r2SCAN run on Ta2CrRu in P4/mmm finished: convex hull distance ΔE_hull = 30 meV/atom, E_coh per atom = 6.68 eV atom⁻¹, total density of states (TDOS) at E_F = 0.34 per eV per atom, γ_band = 3.16 mJ/(mol K²), calculated density = 14.09 g/cm³, SOC-corrected formation energy = -0.269 eV atom⁻¹
r²SCAN+rVV10 run on CoS (cobaltous sulfide) in C2/m finished: heat capacity at constant volume (50 K) = 9.2 J/(mol K), heat capacity at constant volume (100 K) = 22.6 J/(mol K), heat capacity at constant volume (200 K) = 38.6 J/(mol K), heat capacity at constant volume (298 K) = 44.2 J/(mol K), heat capacity at constant volume (600 K) = 48.4 J/(mol K), heat capacity at constant volume (1000 K) = 49.4 J/(mol K) [measured: CoS (P63/mmc): heat capacity 47.64 J/(mol K) (273 to 373 K, mean over 0-100 C)]
PBEsol+DMFT run on YScFe2CGe2 in Cm finished: Sommerfeld coefficient = 10.682 mJ/(mol K²)
r2SCAN run on Zr6CrSn2 in P-62m finished: convex hull distance ΔE_hull = 48 meV/atom, E_coh per atom = 5.23 eV atom⁻¹, total density of states (TDOS) at E_F = 0.70 per eV per atom, γ_band = 14.85 mJ/(mol K²), calculated density = 6.96 g/cm³, SOC-corrected formation energy = -0.329 eV atom⁻¹
r²SCAN+rVV10 run on Si34Ge33Se33 glass (remark: a learned potential made the glass) finished: vibrational entropy at room temperature = 3.82 k_B per atom, ZPE = 39.6 meV/atom
r2SCAN run on CaY in P3m1 finished: convex hull distance ΔE_hull = 58 meV/atom, E_coh per atom = 3.04 eV atom⁻¹, total density of states (TDOS) at E_F = 0.59 per eV per atom, γ_band = 2.78 mJ/(mol K²), calculated density = 2.83 g/cm³
r²SCAN+rVV10 run on Rb2HfBrCl5 in I4mm finished: vibrational contribution to the entropy at 50 K = 83.7 J/(mol K), vibrational contribution to the entropy at 100 K = 180.0 J/(mol K), vibrational contribution to the entropy at 200 K = 309.6 J/(mol K), vibrational contribution to the entropy at 298 K = 393.3 J/(mol K), vibrational contribution to the entropy at 600 K = 546.3 J/(mol K), vibrational contribution to the entropy at 1000 K = 660.6 J/(mol K)
r²SCAN+U run on Sr2Mn3O8 in C2/m finished: heat capacity at constant volume (50 K) = 27 J/(mol K), heat capacity at constant volume (100 K) = 84 J/(mol K), heat capacity at constant volume (200 K) = 185 J/(mol K), heat capacity at constant volume (298 K) = 242 J/(mol K), heat capacity at constant volume (600 K) = 299 J/(mol K), heat capacity at constant volume (1000 K) = 315 J/(mol K)
r²SCAN+rVV10 run on HfO2-Ta2O5-BaO glass (molar ratio 72.2:18.3:9.5) (remark: a learned potential made the glass) finished: vibrational entropy at room temperature = 2.49 k_B per atom, ZPE = 68.2 meV/atom
r2SCAN run on Ca3In2P4 in Pnnm finished: vibrational contribution to the entropy at 50 K = 26.1 J/(mol K), vibrational contribution to the entropy at 100 K = 89.1 J/(mol K), vibrational contribution to the entropy at 200 K = 201.6 J/(mol K), vibrational contribution to the entropy at 298 K = 280.8 J/(mol K), vibrational contribution to the entropy at 600 K = 431.1 J/(mol K), vibrational contribution to the entropy at 1000 K = 544.5 J/(mol K)
r2SCAN run on Ti6MnAl3 in P2_1/m finished: convex hull distance ΔE_hull = 62 meV/atom, E_coh per atom = 4.50 eV atom⁻¹, total density of states (TDOS) at E_F = 0.68 per eV per atom, γ_band = 16.0 mJ/(mol K²), calculated density = 4.31 g/cm³
r2SCAN run on Li4CaEuGe2 in Pmm2 finished: convex hull distance ΔE_hull = 1 meV/atom, E_coh per atom = 2.79 eV atom⁻¹, total density of states (TDOS) at E_F = 0.34 per eV per atom, γ_band = 6.48 mJ/(mol K²), calculated density = 3.52 g/cm³
PBEsol+DMFT run on Nb3Au5 in P4/mmm finished: Sommerfeld coefficient = 25.808 mJ/(mol K²)
r2SCAN run on Mg2Pd7Sb2 in Imm2 finished: convex hull distance ΔE_hull = 84 meV/atom, E_coh per atom = 3.89 eV atom⁻¹, total density of states (TDOS) at E_F = 0.33 per eV per atom, γ_band = 8.5 mJ/(mol K²), calculated density = 9.34 g/cm³, SOC-corrected formation energy = -0.495 eV atom⁻¹
PBEsol run on NbPtGa in F-43m finished: lowest zone-center optical phonon frequency (negative if imaginary) = 191.6 cm^-1, coefficient of linear expansion at room temperature averaged over the three principal axes = 6.247 ×10⁻⁶ K⁻¹, heat-capacity-weighted average of the mode Grüneisen parameters at room temperature = 1.594, C_p(300 K) = 70.89 J/(mol K), entropy S at T = 298.15 K = 95.58 J/(mol K)
PET-MAD, by thermodynamic integration run on Cu3Si (tricopper silicide) in P6_3/mmc finished: melting point predicted by a universal machine-learning interatomic potential = 888 K, latent heat of fusion (universal MLIP) = 37.2 kJ/mol, ΔV_fus/V from a universal MLIP = 4.5 % [measured: Cu3Si (η (high-temperature, rhombohedral), R-3m): melting point 859 °C]